First-principles data

| crystal | symmetry | theory | result |
|---|---|---|---|
| KScTe2 | P3m1 | r2SCAN+rVV10 | volume of the conventional unit cell 140.8 Å³; number of atoms in the cell 4; volume per atom 35.19 Å³ |
| Hg3SeTe2 | I-4m2 | GGA-PBEsol | unit cell volume (12 atoms) 392.3 Å³ |
| AgTlSe2 | C2/m | PET-MAD-S 1.6 (machine-learned potential) | cell volume (8 atoms) 186.9 Å³ |
| tetragonal PbAg$_2$I$_4$ | I422 | r²SCAN | conventional cell volume 488.9 Å³; number of atoms in the cell 14 |
| tetragonal SiSe$_2$ | I-42d | DFT-LDA | cell volume V 290.5 Å³; number of formula units Z 4; volume per atom 24.21 Å³ |
| monoclinic BaMnAs$_2$O$_8$ | C2/m | r2SCAN+U | conventional cell volume 335.5 Å³; number of atoms in the cell 24 |
| orthorhombic tridymite (SiO2) | C2221 | PBE+D3 | volume of the unit cell (Z = 8) 350.7 Å³; volume per atom 14.61 Å³ |
| rhombohedral Sc$_4$S | R-3m | r2SCAN+rVV10 | cell volume (hexagonal axes, Z = 3) 339.4 Å³ |
| rhombohedral ordered Sn$_{0.25}$Si$_{0.5}$Ge$_{0.25}$ | R3m | GGA-PBE | unit cell volume (hexagonal axes) 299.1 Å³; number of atoms in the cell 12; volume per atom 24.93 Å³ |
| GaPO4 | I-4 | PBE+D3(BJ) | volume of the conventional unit cell (12 atoms) 175.4 Å³; volume per atom 14.62 Å³ |
| MgBe2Te3 | Cmc21 | HSE | conventional cell volume (Z = 4) 615.6 Å³ |
| IrPtPd2Ge4 | Pm | PET-OMAD-S (machine-learned potential) | volume of the conventional unit cell (Z = 1) 125.9 Å³ |
| tetragonal BiIn$_2$F | P4/nmm | DFT-LDA | cell volume V (8 atoms) 196.9 Å³; volume per atom 24.61 Å³ |
| tetragonal ZnCdMg$_2$S$_4$ | P4mm | MACE-MPA-0 (machine-learned potential) | unit-cell volume 147.5 Å³; number of atoms in the cell 8 |
| rock-salt AgF | - | r²SCAN | conventional cell volume (8 atoms) 119.1 Å³ |
| Ga5N4As | I-4m2 | PET-OMAD-S (machine-learned potential) | unit cell volume (20 atoms) 263.7 Å³; volume per atom 13.19 Å³ |
| B1 AlN | - | AM05 | cell volume V (Z = 4) 66.52 Å³ |
| triclinic HfCrBaO$_6$ | P-1 | r²SCAN | volume of the unit cell 1015 Å³; number of atoms in the cell 72; volume per atom 14.10 Å³ |
| orthorhombic NbTaO$_5$ | Immm | GGA-PBEsol | volume of the unit cell (Z = 4) 385.7 Å³ |
| orthorhombic GaBN$_2$ | Aem2 | r2SCAN+rVV10 | volume of the unit cell (Z = 4) 170.3 Å³; volume per atom 10.65 Å³ |
| Hf11Au6N6 | Cmcm | r²SCAN | unit-cell volume 1396 Å³; number of formula units Z 4 |
| alpha-MoTe$_2$ | - | DFT-LDA | unit-cell volume (6 atoms) 142.3 Å³ |
| monoclinic S$_2$N$_2$ | P2$_1$/c | r2SCAN+D4 | conventional cell volume 133.0 Å³; number of formula units Z 2 |
| hexagonal WVRbBr$_6$ | P-6m2 | r2SCAN+U+rVV10 | volume of the unit cell 605.0 Å³; number of atoms in the cell 18 |